- In3AlNP3 [Amm2]: r2SCAN meta-GGA unit cell volume (16 atoms) 345.9 Å³
- triclinic C$_{26}$H$_{28}$CoN$_6$O$_8$ [P$\bar{1}$]: r2SCAN+rVV10 unit cell volume 641.0 Å³, number of atoms in the cell 69
- cubic Ta$_3$Rh [Pm$\bar{3}$n]: r2SCAN meta-GGA unit cell volume 135.7 Å³, number of formula units Z 2
- tetragonal RbNaS [P4/nmm]: r2SCAN+rVV10 unit cell volume (Z = 2) 163.3 Å³
- tetragonal In$_2$BPAs$_2$ [I$\bar{4}$m2]: DFT (PBE) unit cell volume 273.1 Å³, number of atoms in the cell 12, volume per atom 22.76 Å³
- TiV2PtN [P4/mmm]: r2SCAN meta-GGA unit-cell volume 63.70 Å³, number of atoms in the cell 5
- orthorhombic Ti$_5$GeSi$_2$ [Cmcm]: DFT (PBE) unit cell volume (32 atoms) 503.7 Å³
- trigonal ordered Mo$_{0.75}$W$_{0.25}$S$_{1.25}$Se$_{0.75}$ [P3m1]: PBE+D3(BJ) volume of the unit cell 218.0 Å³, number of atoms in the cell 12
- Nd2Se3 [Pnma]: r2SCAN meta-GGA volume of the conventional unit cell 538.8 Å³, number of atoms in the cell 20
- monoclinic La$_2$NiHfO$_6$ [P2$_1$/c]: r2SCAN meta-GGA cell volume V 260.4 Å³, number of formula units Z 2
- L12 LaPb$_3$: PET-OMat-S (machine-learned potential) unit cell volume 123.7 Å³, number of atoms in the cell 4, volume per atom 30.92 Å³
- trigonal ordered Cd$_{0.25}$Hg$_{0.25}$Zn$_{0.5}$Se [P3m1]: MACE-MPA-0 (machine-learned potential) volume of the conventional unit cell (8 atoms) 216.4 Å³